DFT results

compound	symmetry	system	method	remark	result
tetragonal CaPd2As2	I4/mmm, #139	-	DFT-r2SCAN	-	theoretical density 7.07 g/cm3; E_coh per atom 4.00 eV/atom; electronic DOS g(EF) 0.35 per eV per atom
rhombohedral LiMgP	R-3m, #166	-	LAK	-	heat of formation -0.86 eV/atom
rhombohedral HfZrTiSe6	R3, #146	isolated sheet, 2-layer	PBE+D3(BJ)	-	cleaving energy 0.49 J m-2
(112)-oriented tetragonal LaPd2B2C surface	I4/mmm, #139	-	DFT-r2SCAN	-	specific surface energy 1.18 J m-2
cubic Ta3InC	Pm-3m, #221	-	rev-vdW-DF2	-	incompressibility 203 GPa
Si2NF5	P21	-	r²SCAN+rVV10	-	atomic volume 13.4 Å^3/atom
tetragonal USbN	P4/nmm, #129	-	r²SCAN+rVV10	the magnetic order is undecided	net magnetization 0.00 μB per atom
(010)-oriented monoclinic In2GaAsP2 surface	Cc, #9	18.5 Å thick film	DFT-r2SCAN	-	surface electron affinity χ 4.03 eV
Heusler LiPd2Ge	-	-	DFT (LDA)	-	N(E) within ~0.2 eV of EF 0.435 states/eV per atom; average vF 7.284 10⁵ m/s
ScTaS4	P2/c	-	r²SCAN+rVV10	-	net magnetization 0.00 μB per atom
TlSe-type TlInTe2	-	element: Tl	PBEsol, harmonic	-	softest optical mode frequency at q = 0 in GGA-PBEsol (negative if unstable) 23 cm^-1; highest Γ-point phonon frequency without LO-TO splitting (PBEsol) 182 cm^-1; lowest cell-doubling zone-boundary phonon frequency from PBEsol (imaginary frequencies given as negative) 17 cm^-1; GGA-PBEsol frequency of the leading phonon instability (negative, 0 if absent) 0 cm^-1; PBEsol highest phonon frequency ω_max 182 cm^-1; PBEsol mean phonon frequency ⟨ω⟩ 80 cm^-1
MnP-type PdSi	Pnma, #62	-	DFT-PBEsol	without LO-TO splitting	maximum zone-center phonon frequency (no LO-TO splitting) 387 cm^-1
tetragonal AlSbO4	I4_1md, #109	-	DFT-HSE06	-	calculated direct gap Eg^dir 3.46 eV
rhombohedral InGeCl3	R3m, #160	-	at 0 K, r²SCAN+rVV10	-	largest clamped electro-optic coefficient 34.20 pm/V; clamped (n³r)_max 329.2 pm/V; maximum clamped EO figure of merit n³r/εr (εr in the field direction) 16.44 pm/V
rhombohedral MoTaC2	R3m, #160	-	PET-MAD-S 1.6 (machine-learned potential)	-	lowest optical phonon frequency at Γ (imaginary shown as negative) 97.85 cm^-1
Li7Rh	Pmna	-	PBEsol, harmonic	-	softest optical mode frequency at q = 0 in GGA-PBEsol (negative if unstable) 51 cm^-1; highest Γ-point phonon frequency without LO-TO splitting (PBEsol) 450 cm^-1; lowest cell-doubling zone-boundary phonon frequency from PBEsol (imaginary frequencies given as negative) 32 cm^-1; GGA-PBEsol frequency of the leading phonon instability (negative, 0 if absent) 0 cm^-1; PBEsol highest phonon frequency ω_max 455 cm^-1; PBEsol mean phonon frequency ⟨ω⟩ 253 cm^-1